Computed values

compound; space group; system; functional; Sommerfeld parameter γ [mJ/(mol K²)]
CdNiSc2; P4/mmm, no. 123; -; PBEsol+DMFT; 7.388
CoTi; Pm-3m, no. 221; -2.4% uniaxial strain along [111]; PBEsol+DMFT; 9.370
V2SnS4Se2; P3m1; -; PBEsol+DMFT; 30.771
MgVRh2; Fm-3m; -; PBEsol+DMFT; 18.600
Tb2MnCo3Si4; C222; -; PBEsol+DMFT; 20.08
Fe3Mn2Ni2; I4mm, no. 107; -; PBEsol+DMFT; 67.116
FeRhS4; P21/c, no. 14; (010)-oriented surface, 5.5 Å film; PBEsol+DMFT; 14.364
V2W7; P-3m1, no. 164; -; PBEsol+DMFT; 8.172